{"formula": "La4ZnAl2", "sg": "R-3m, #166", "xc": "DFT-r2SCAN", "reflectance (450 nm) [%]": 62, "reflectance (550 nm) [%]": 54, "reflectance (633 nm) [%]": 56, "reflectance (650 nm) [%]": 57}